Computed values

ZnPSeS2 in C2/m by r2SCAN+rVV10 → effective hole mass parallel to a 0.48 m0, mh* along b 0.51 m0, effective mass of holes along c* 8.3 m0
C5H9N2O8Y in C2221, #20 by r2SCAN + spin-orbit coupling → r2SCAN+SOC band gap 5.11 eV
C2GaInNb4 in P-6m2, #187 by r²SCAN → DOS within ~0.2 eV of EF 0.430 states/eV per atom
CdF6Ni in R-3, #148 by r2SCAN+U → basal-plane hole effective mass 4.0 m0, hole eff. mass (c direction) 4.9 m0
BeCdSn2P4 in I-4 by r²SCAN → C11 107 GPa, C12 52.7 GPa, C13 53.3 GPa, C33 113 GPa, C44 52.9 GPa, C66 52.8 GPa
InGa3O6 in P-1 by r²SCAN → mean Bader charge on indium atoms 1.99 e, mean Bader charge on gallium atoms 1.97 e, mean Bader charge on oxygen atoms -1.32 e
BiMg2O6P in Pnma, #62, Cl substitutional on O, site 8d at 0.0 0.5 0.83 by r2SCAN with HSE06 band edges → photoluminescence linewidth at 300 K for recombination of a valence-band hole with the defect in charge state 0 0.63 eV
As3Sr2Zn2 in C2/m, #12 by r2SCAN + spin-orbit coupling (remark: The undoped crystal's own electrons and holes change the coefficient by 10 μV/K or more up to 10¹⁹ per cm³ at 600 K and up to 10¹⁹ at 900 K, and the second set's often at heavier doping and lower temperature too. Those values hang on the gap, and on giving electrons and holes the same relaxation time. r2SCAN usually makes a gap too narrow. HSE06 gives these bands a gap of 0.65 eV) → undoped thermopower S at 300 K with relaxation time inversely proportional to the DOS -369 μV K⁻¹, undoped thermopower S at 600 K with relaxation time inversely proportional to the DOS -80 μV K⁻¹, undoped thermopower S at 900 K with relaxation time inversely proportional to the DOS 12 μV K⁻¹
Al2MnPd5 in I4/mmm, #139 by r²SCAN → resistivity × MFP, worst axis 16.8 ×10⁻¹⁶ Ω m²
B2Br8NaTl in R-3, #148 by r2SCAN shifted to the HSE06 gap + spin-orbit coupling → real part of the refractive index at 589 nm with the electric field perpendicular to c 1.97, index of refraction along c at a wavelength of 589 nm 1.95
Rb2IrBr2Cl4 in I4/mmm by r2SCAN+rVV10 → electric field gradient Vzz at Rb -0.07 ×10²¹ V/m², size of the Rb NMR quadrupolar coupling CQ 0.211 MHz, frequency of the uppermost Rb NQR line 0.105 MHz, electric field gradient Vzz at Br 41.6 ×10²¹ V/m², Br quadrupolar asymmetry parameter ηQ 0.00
AgAsSr in P63/mmc, #194, p-type carriers by HSE06 + spin-orbit coupling → maximum S²σ/τ at 300 K for abs(S) ≥ 100 μV/K 3.2 ×10¹⁰ W/(m K² s)
AlHS in Pnnm, #58 by r2SCAN+D4 → elastic shear modulus 18 GPa, elastic modulus 40 GPa
AlScZn4 in F-43m, #216 by SCAN (remark: doubtful: it includes the strain energy of another functional's geometry) → formation energy from the elements -0.18 eV atom⁻¹
Al2HfTa in P4/mmm, #123 by r²SCAN → calculated band gap 0.00 eV
Cl6KTcTl in P-31c, #163 by r2SCAN+rVV10 → Tc–Cl nearest-neighbor distance 2.36 Å, K–Cl nearest-neighbor distance 3.11 Å, Tl–Cl nearest-neighbor distance 3.14 Å